Crystal, Space group, Case, Functional, Remark, Result, lab value
gunningite (ZnSO₄·H₂O), -, -, hybrid DFT (HSE06), -, calculated band gap 6.71 eV, -
Te₂Se, "R3m, rhombohedral", -, r2SCAN + spin-orbit coupling, "The undoped crystal's own electrons and holes change the coefficient by 10 μV/K or more up to 10¹⁹ per cm³ at 600 K and up to 10²⁰ at 900 K, and the second set's often at heavier doping and lower temperature too. Those values, of which some even have their sign reversed, hang on the gap, and on giving electrons and holes the same relaxation time. r2SCAN usually makes a gap too narrow. HSE06 gives these bands a gap of 0.41 eV", intrinsic thermopower at room temperature -54 uV/K; intrinsic thermopower at 600 K -24 uV/K; intrinsic thermopower at 900 K -21 uV/K, -
AgBiOTe, P4/nmm, -, DFT (r2SCAN), -, electron DOS effective mass 0.38 m_0; effective density of states in the conduction band at room temperature 5.9e+18 cm⁻³; energy separation to the next conduction band 0.17 eV; hole eff. mass 0.43 m_0; density-of-states mass md* for holes 1.9 m_0; VB effective density of states at room temperature 6.6e+19 cm⁻³, -
Sr10Ge6F, I-42m, -, DFT (r2SCAN), -, bulk modulus B 34.5 GPa, -
SnZn₂AgSr, "Imm2, orthorhombic", -, DFT (r2SCAN), -, "Re(ε) at 633 nm -3.7; optical dielectric constant (imaginary part, 633 nm) 16", -
Sr2BiPtO6, C2/m, -, DFT (r2SCAN), -, hull distance 61 meV atom⁻¹; atomisation energy per atom 4.66 eV atom⁻¹; ρ_calc 7.51 g/cm³; formation energy per atom including spin-orbit coupling -1.756 eV atom⁻¹, -
MgNa₂Br₄, "Cmmm, orthorhombic", -, r2SCAN+rVV10, -, EFG Vzz (Na) -0.25 ×10²¹ V/m²; Na quadrupolar asymmetry parameter ηQ 0.34; magnitude of CQ(Na) 0.640 MHz; highest pure quadrupole resonance frequency of sodium 0.326 MHz; EFG Vzz (Mg) 0.27 ×10²¹ V/m²; Mg quadrupolar asymmetry parameter ηQ 0.69, -
Pd₃SrO₆, "Cmmm, orthorhombic", -, DFT (r2SCAN), -, EFG Vzz (Sr) -16.8 ×10²¹ V/m²; Sr quadrupolar asymmetry parameter ηQ 0.39; magnitude of CQ(Sr) 124 MHz; highest pure quadrupole resonance frequency of strontium 20.4 MHz, -
IrRh₉Ni₂, "P4/mmm, tetragonal", -, DFT (r2SCAN), -, minimum Ni–Rh interatomic distance 2.63 Å; distance between nearest rhodium atoms 2.65 Å; minimum Rh–Ir interatomic distance 2.67 Å, -
CrNbF6, P-1, at 300 K, r2SCAN+U, -, phonon frequency at 50% of cumulative κ_lat (grain size 100 nm) 59 cm-1; phonon frequency at 90% of cumulative κ_lat (grain size 100 nm) 340 cm-1, -
Ta2O5, C2/m, -, r2SCAN+rVV10 shifted to the HSE06 gap, -, refractive index along the b axis at 589 nm 2.04; refractive index at 589 nm for light polarized along a 2.05; c-axis refractive index at 589 nm 2.34, "Ta2O5 (phase not stated): refractive index 2.24 (single crystal, at 514.5 nm)"
Sr3In2Ge, Cmcm, -, DFT (r2SCAN), -, "ħω_p (intraband, unscreened) 2.46 eV; minimum unscreened ħω_p over polarizations 0.98 eV; lowest-energy plasmon 10.90 eV; solar-weighted absorptance of an optically thick sample 53 %; luminous transmittance of a 10 nm thick film 28 %; hyperbolic spectral bandwidth Δ(ħω) 0.54 eV", -
perovskite ZnKF₃, -, -, DFT (PBEsol), -, static dielectric constant 9.6, static permittivity 8.85
Ni₂CsS₃, "P3̄m1, trigonal", -, DFT (r2SCAN), -, hull distance 17 meV atom⁻¹; atomisation energy per atom 3.91 eV atom⁻¹; ρ_calc 4.17 g/cm³, -
FrLi3Cl4, Cmcm, -, DFT (r2SCAN), -, calculated smallest direct gap 6.00 eV; calculated band gap including spin-orbit coupling 5.95 eV; calculated direct band gap with SOC 5.95 eV, -
Sc2OSe2, C2/m, at 600 K, DFT (r2SCAN), -, median group velocity vg of the heat carriers in the direction of maximum thermal conductivity 2.3 km/s; median lifetime of phonons carrying heat along the best-conducting direction 3.2 ps, -
HfSSe, "P3̄m1, trigonal", -, rVV10, -, frequency of the lowest Γ-point optical mode (negative values denote imaginary frequencies) 21.81 cm-1, -
zinc blende AlAs, -, +1.5% uniaxial strain along [110], DFT (PBEsol), -, static dielectric constant 11.6, "unstrained AlAs (zincblende, F-43m): static permittivity 10 (low frequency)"
In₃Ni₂CuMg₃, "P6̄2m, hexagonal", -, optPBE-vdW, -, density of states N(E) averaged over approximately EF ± 0.2 eV 0.348 states/eV per atom, -
Ba₂MgB₂O₆, "R3̄m, rhombohedral", point defect K_Ba, r2SCAN with HSE06 band edges, further charges may be stable, PL band width W(300 K) for electron capture by the 0 state 0.71 eV, -
LiBaP, P-6m2, "(11-20) surface, 13.1 Å film", WC, -, conduction band minimum below the vacuum level 1.50 eV, -
NiCr₃As₄, "P2/m, monoclinic", -, DFT (r2SCAN), -, C46 -0.7 GPa, -
Bi₂CuSe₄O₁₂, "P2₁/c, monoclinic", -, r2SCAN and HSE06, -, static dielectric constant 15.1, -
zinc-blende CdSe, F-43m, "neutral Cd vacancy, Cd-rich", r2SCAN+rVV10, -, formation energy 3.79 eV, -
ferroelectric orthorhombic ZrO₂, -, -, DFT (r2SCAN), -, "frequency of the lowest Γ-point optical mode (negative values denote imaginary frequencies) 121.3 cm-1; lattice thermal conductivity at room temperature, averaged over x, y and z 8.852 W/(m K); direction-averaged lattice contribution to the thermal conductivity at room temperature with every element isotopically pure 8.928 W/(m K)", "ZrO2 (fluorite, Fm-3m): thermal conductivity 2.1 W/(m K)"
Y3Co2Si4, C2/m, -, DFT (r2SCAN), -, C11 168 GPa; C12 89.4 GPa; C13 52.7 GPa; C22 213 GPa; C23 35.1 GPa; C33 227 GPa, -
Zr₈RhNi₃, "P422, tetragonal", -, DFT (r2SCAN), -, ρ_calc 7.485 g/cm³; mean nearest-neighbor separation 2.716 Å; lattice constant a 6.481 Å; c-axis lattice parameter 5.328 Å; average nearest-neighbor distance around Rh (CN = 10) 2.764 Å; average nearest-neighbor distance around Ni (CN = 10) 2.739 Å, -
Sc2WN4, Fddd, -, DFT (r2SCAN), -, ρ_calc 6.05 g/cm³; atomisation energy per atom 6.36 eV atom⁻¹, -
Zr2Sn2S7Se, Pm, "sheet, 2 layers", rVV10, -, cleavage energy 0.38 J m⁻², -
SnLiAs, "R3̄m, rhombohedral", "-3% biaxial strain in the (10-10) plane, other dimensions held", SOGGA, -, frequency of the lowest Γ-point optical mode (negative values denote imaginary frequencies) 73.87 cm-1, -
antiperovskite Mn₄N, "Pm3̄m, cubic", -, DFT (r2SCAN), -, average linear thermal expansion coefficient at 100 K 3.5 ppm/K; average linear thermal expansion coefficient at 200 K 6.2 ppm/K; average linear thermal expansion coefficient at room temperature 7.5 ppm/K; average linear thermal expansion coefficient at 400 K 8.2 ppm/K; average linear thermal expansion coefficient at 500 K 8.6 ppm/K; average linear thermal expansion coefficient at 700 K 9.0 ppm/K, -
TiGeSi(001) slab, "Cmcm, orthorhombic", "TiGeSi-terminated, with TiGeSi beneath", DFT (r2SCAN), -, direction-averaged surface stress (tensile positive) 2.5 N/m, -